Computed values

Q: What does mBEEF give for Ge3 Pt4 Si1 Ti4 [P-43m, no. 215]?
A: The energy of mixing from TiPtGe and TiPtSi in the F-43m structure is -0.151 meV/atom.